Computed values

| Compound | Space group | Theory | Result |
|---|---|---|---|
| Al5Sn | Cmmm | r2SCAN | volume of the conventional unit cell 213.7 Å³; number of atoms in the cell 12 |
| SbGa3P4 | R3m | PBEsol | unit cell volume (hexagonal axes) 532.4 Å³; number of formula units Z 3 |
| V2CoRh5 | Pbam | r2SCAN | cell volume (16 atoms) 209.6 Å³; volume per atom 13.10 Å³ |
| CsRbCdBe2O4 | Cm | r2SCAN | unit cell volume 256.5 Å³; number of formula units Z 2; volume per atom 14.25 Å³ |
| Bi8O8Te3Se | C2/m | r2SCAN+D4 | volume of the unit cell 787.4 Å³; number of formula units Z 2 |
| RuPb2 | I4/mcm | PBEsol | volume of the unit cell (Z = 4) 255.5 Å³ |
| FePdP | P4/nmm | r2SCAN | unit-cell volume 75.92 Å³; number of atoms in the cell 6 |
| BiTa2S4 | R32 | r2SCAN+rVV10 | volume of the unit cell (hexagonal axes, Z = 21) 3038 Å³; volume per atom 20.67 Å³ |